Simulation summary

| compound | symmetry | case | method | remark | result | measured |
|---|---|---|---|---|---|---|
| CsLi2O3H3 | No. 63 | - | r²SCAN | - | magnetic moment 0.00 μB/atom | - |
| La3CuSiSe7 | P63 | La vacancy | r2SCAN+rVV10 with HSE06 band edges | further charges may be stable | zero-phonon line energy E_ZPL for capture of an electron by the defect with charge -2 1.09 eV; Franck–Condon relaxation energy on electron trapping by the -2 charge state 0.28 eV; average phonon energy for electron capture in charge state -2 16 meV; lower bound on the electron–phonon coupling strength (Huang–Rhys S) for electron capture at defect charge -2 17.5; classical CC-diagram barrier to nonradiative electron trapping by a defect of charge -2 0.59 eV; luminescence peak if a centre of charge -2 captures an electron radiatively 0.81 eV | - |
| RuTeSe | P213 | - | r²SCAN | - | rms vibrational amplitude of ruthenium along a single axis at T = 0 K 0.031 Å; rms vibrational amplitude of tellurium along a single axis at T = 0 K 0.030 Å; rms vibrational amplitude of selenium along a single axis at T = 0 K 0.035 Å | - |
| LiNbO3-type InFeO3 | No. 161 | - | r2SCAN+U, an upper bound | - | polar well depth 93.1 meV per atom; ferroelectric switching barrier 93.1 meV per atom | - |
| TiInMnS3 | No. 63 | - | r²SCAN | - | In quadrupolar coupling magnitude 81.9 MHz; highest In NQR frequency 13.6 MHz; electric field gradient V_zz at Ti 1.49 ×10²¹ V/m²; η of the EFG at Ti 0.45; Ti quadrupolar coupling magnitude 8.88 MHz; highest Ti NQR frequency 1.86 MHz | - |
| amorphous boron-nitrogen-hydrogen (49 at.% B, 21 at.% N and 30 at.% H, 2.651 g/cm3) | - | - | r2SCAN+rVV10 | a learned potential made the glass; the glass is under strong stress; this method failed its lab check; its conductivities tend to be low | diffuson thermal conductivity (Allen-Feldman) at 300 K 1.78 W/mK; 300 K thermal diffusivity 0.707 mm²/s | - |
| GaAl2Fe9 | No. 15 | - | HSEsol | doubtful: it includes the strain energy of another functional's geometry | relative energy E_rel (reference: Immm ordering) -0.808 meV per atom | - |
| SnSrTl2Te4 | No. 121 | - | LDA (VWN) | - | calculated VBM–CBM gap 0.57 eV | - |
| NaCmTiO4 | No. 129 | - | r²SCAN | - | effective mass of electrons 0.92 mₑ | - |
| triclinic W2La2O9 | - | - | r2SCANh | - | calculated E_g (direct) 4.34 eV; theoretical density 7.52 g/cm³; energy above the lowest-energy combination of other phases -25 meV per atom | - |
| C4H4N6O7 | No. 2 | - | r2SCAN+rVV10 | - | effective mass of electrons 15.00 mₑ | - |
| CoRuHfSi | No. 216 | - | PBEsol+DMFT | - | long-time d-shell moment in the paramagnet (maximum over sites) 0.562 μ_B; max. instantaneous d moment 1.456 μ_B; mass enhancement factor 1.804 | - |
| zinc-blende CdTe | F-43m | -0.5% uniaxial strain along [111] | DD-RSH-CAM | - | calculated VBM–CBM gap 1.55 eV | unstrained CdTe (F-43m): band gap 1.5 eV (bulk) |
| ZrCeSrBaO6 | No. 2 | - | r2SCAN shifted to the HSE06 gap | - | index of refraction at 589 nm along a principal axis tilted 38° from b 2.05; n(589 nm) at 35° from c 2.05; refractive index at 589 nm for light polarized at 27° to a 2.07 | - |
| Zr2Y3Sb3 | No. 193 | - | r2SCAN+rVV10 | - | electric field gradient V_zz at Sb 6.22 ×10²¹ V/m²; η of the EFG at Sb 0.56; Sb quadrupolar coupling magnitude 81.6 MHz; highest Sb NQR frequency 23.2 MHz | - |
| CsNa2CrS4 | I-42m | - | r2SCAN+rVV10 | - | m_n* parallel to the (001) plane 1.8 mₑ; m_e*[001] 2.4 mₑ | - |